DFT results

- AgPd₃S₄ in P4₂/m, tetragonal: r²SCAN, harmonic ratio of the lowest phonon gap's upper edge to its lower (1 if there is no gap) by r2SCAN 1.19, zero-point energy by r2SCAN 40.2 meV per atom, vibrational entropy at 298 K by r2SCAN 236.0 J/(mol K)
- Ra2ZrS4 in I4/mmm: r²SCAN+rVV10, harmonic ratio of the lowest phonon gap's upper edge to its lower (1 if there is no gap) by r2SCAN 1, zero-point energy by r2SCAN 29.0 meV per atom, vibrational entropy at 298 K by r2SCAN 268.1 J/(mol K)
- ordered Mg₀.₅Hg₀.₅O in R3̄m, rhombohedral: r²SCAN, harmonic ratio of the lowest phonon gap's upper edge to its lower (1 if there is no gap) by r2SCAN 1.27, zero-point energy by r2SCAN 59.6 meV per atom, vibrational entropy at 298 K by r2SCAN 46.0 J/(mol K)
- CuHMgO₅V in P2₁2₁2₁, orthorhombic, element: Mg: harmonic phonons (r²SCAN, with PBEsol+U's Born charges) ratio of the lowest phonon gap's upper edge to its lower (1 if there is no gap) by r2SCAN 1.05, zero-point energy by r2SCAN 99.2 meV per atom, vibrational entropy at 298 K by r2SCAN 152.1 J/(mol K), harmonic heat capacity at 298 K by r2SCAN 153.0 J/(mol K), mean frequency of Mg's vibrations by r2SCAN 258 cm⁻¹, mean force constant of Mg by r2SCAN 116 N/m
- Sc3GaN2 in P63/mmc, element: Ga, at: M: r²SCAN, harmonic ratio of the lowest phonon gap's upper edge to its lower (1 if there is no gap) by r2SCAN 1.06, zero-point energy by r2SCAN 57.5 meV per atom, vibrational entropy at 298 K by r2SCAN 129.0 J/(mol K), lowest phonon at M (negative if imaginary) by r2SCAN 34 cm⁻¹, mean frequency of Ga's vibrations by r2SCAN 110 cm⁻¹, mean force constant of Ga by r2SCAN 63 N/m
- BeCd₂O₃ in Cmc2₁, orthorhombic: r²SCAN, harmonic ratio of the lowest phonon gap's upper edge to its lower (1 if there is no gap) by r2SCAN 1.34, zero-point energy by r2SCAN 67.2 meV per atom, vibrational entropy at 298 K by r2SCAN 129.6 J/(mol K)
- LiO₆Ti₃ in C2/m, monoclinic: r²SCAN, harmonic ratio of the lowest phonon gap's upper edge to its lower (1 if there is no gap) by r2SCAN 1, zero-point energy by r2SCAN 70.8 meV per atom, vibrational entropy at 298 K by r2SCAN 160 J/(mol K), harmonic heat capacity per volume at 298 K by r2SCAN 2.968 MJ/(m³·K)
- Nb3B2 in P4/mbm: r²SCAN, harmonic ratio of the lowest phonon gap's upper edge to its lower (1 if there is no gap) by r2SCAN 1.6, zero-point energy by r2SCAN 64.2 meV per atom, vibrational entropy at 298 K by r2SCAN 90.5 J/(mol K)